DFT results

Formula  Symmetry  Theory  Remark  Result
amorphous Si52La35Al13 oxynitride with 37% N  -  r2SCAN+rVV10  a learned potential made the glass  density 4.33 g/cm3
Gd2LuTiO5N  Cmc21, No. 36  r2SCAN meta-GGA  -  volume 13.7 Å³/atom